Simulation summary

Nb3B2 (P4/mbm), Sc substituting for Nb (6-fold site), 1 in 18 by HSE06 hybrid DFT -> ΔE_sub 1.43 eV
Ni3Al7 (Im-3m) by r2SCAN meta-GGA -> interband part of Im ε(ω) at a photon energy of 3 eV 24, interband part of Im ε(ω) at a photon energy of 5 eV 8.1
CoMn3Hf2 (#166) by GAM -> net magnetic moment μ 0.98 Bohr magnetons per atom
langbeinite-type Mn2Be3K2F12 by r²SCAN+U -> energy above the ground-state hull 5 meV/atom, calculated density 2.84 g/cm^3